Q: What does PET-MAD-S 1.6+D3(BJ) (machine-learned potential) give for InGa2P3 (#8)?
A: The unit cell volume (24 atoms) is 520.8 Å³.

Q: What does PET-MAD-S 1.6 (machine-learned potential) give for AuSbTe2 (#65)?
A: The unit cell volume is 216.9 Å³ and the number of formula units Z is 2.